According to DFT (r2SCAN), Ni2InP (#59) has a bulk modulus of 131 GPa.
According to DFT-PBEsol, Sc2HfO5 (#15) has a bulk modulus of 181 GPa.
At the DFT-PBEsol level, Mg6Si2N (Fm-3m) shows a bulk modulus of 67 GPa.
According to r2SCAN+rVV10, Mg3MnTe4 (#115) has a bulk modulus of 40 GPa.
According to DFT (r2SCAN), Zr2N2Te (#164) has a bulk modulus of 140 GPa.
According to DFT (r2SCAN), WPd2Pt3 (#65) has a bulk modulus of 256 GPa.
At the DFT (r2SCAN) level, YSiO (#166) shows a bulk modulus of 113 GPa.
At the DFT-PBEsol level, La2Be30Si3 (P-6) shows a bulk modulus of 109 GPa.
According to r2SCAN+rVV10, Sc2NiAl4Ge2 (#139) has a bulk modulus of 106 GPa.